DFT results

When Ti2WC2 (Cm) is calculated with HSE06, the unit cell volume (10 atoms) is 114.3 Å³.

We ran r2SCAN on BaLa2Ta2N6 (I4/mmm) and found that its unit-cell volume (Z = 2) is 355.3 Å³ and its volume per atom is 16.15 Å³.

We ran HSE06+D3(BJ) on La3H2FCl6 (Cm) and found that its volume of the conventional unit cell (Z = 2) is 532.2 Å³.

We ran LDA on CaCd2Zn2Te5 (Imm2) and found that its cell volume V is 646.6 Å³ and its number of atoms in the cell is 20.

We ran WC on NaRhS2 (P-3m1) and found that its volume of the unit cell (Z = 1) is 70.93 Å³.

We ran PET-OMat-S (machine-learned potential) on WMoN2 (P63/mmc) and found that its cell volume (8 atoms) is 81.37 Å³.

We ran HSE06 on Pb3SnTe4 (C2/m) and found that its unit-cell volume (16 atoms) is 543.5 Å³ and its volume per atom is 33.97 Å³.

We ran optB86b-vdW on VW2MoSi8 (Cmmm) and found that its unit cell volume is 321.1 Å³ and its number of atoms in the cell is 24.

When TaWRh3Cu (R3m) is calculated with LDA, the volume of the conventional unit cell (hexagonal axes, Z = 3) is 253.6 Å³ and the volume per atom is 14.09 Å³.

When InGaP2 (Pmn21) is calculated with CHGNet 0.3.0 (machine-learned potential), the volume of the conventional unit cell is 184.3 Å³ and the number of formula units Z is 2.

When Pt2Mo-type MoNi2 is calculated with PBEsol, the conventional cell volume (Z = 2) is 71.28 Å³ and the volume per atom is 11.88 Å³.

When Hf5Al2C3 (R-3m) is calculated with r2SCAN, the volume of the unit cell (hexagonal axes, 30 atoms) is 473.1 Å³ and the volume per atom is 15.77 Å³.

We ran PBEsol on Mg2HgZn2Se5 (I-4m2) and found that its unit cell volume (20 atoms) is 501.4 Å³.

We ran MACE-MPA-0 (machine-learned potential) on SiGe (I-4m2) and found that its unit cell volume is 69.01 Å³ and its number of formula units Z is 2.

When TiW3S6Te2 (P3m1) is calculated with rVV10, the unit cell volume is 248.5 Å³, the number of atoms in the cell is 12 and the volume per atom is 20.71 Å³.

We ran r²SCAN+rVV10 on ZnAlAsSe (Pmn21) and found that its unit-cell volume is 180.4 Å³ and its number of formula units Z is 2.

We ran rigid-ion Morse (force field) on Ruddlesden-Popper distrontium titanate and found that its volume of the conventional unit cell is 193.8 Å³, its number of formula units Z is 2 and its volume per atom is 13.84 Å³.

We ran PBEsol on Rb4Br3I (Cmmm) and found that its unit cell volume (16 atoms) is 674.9 Å³.

When Er8Mn7O24 (P-1) is calculated with r²SCAN+U, the volume of the unit cell is 428.2 Å³, the number of atoms in the cell is 39 and the volume per atom is 10.98 Å³.

When AgCu (P21/m) is calculated with EAM (force field), the unit cell volume (Z = 4) is 116.3 Å³ and the volume per atom is 14.53 Å³.

We ran MS0 on Mg3TeSe2 (Immm) and found that its unit cell volume is 268.5 Å³ and its number of formula units Z is 2.

When Ca4TiSnGe4F30 (R-3) is calculated with r2SCAN, the conventional cell volume (hexagonal axes, 120 atoms) is 1756 Å³.

We ran PBEsol on Ru2Ni (C2/c) and found that its unit cell volume (Z = 4) is 148.7 Å³.

We ran N12 on BaCu2InSe4 (I-42m) and found that its cell volume is 397.1 Å³ and its number of atoms in the cell is 16.